Computed values

## La$_{9}$BiP$_{6}$S$_{2}$ (#10)
Meep, on r2SCAN results
image contrast of the mask's dense lines: 96.6 %
reticle-induced offset in best focus between two pitches: 5.8 nm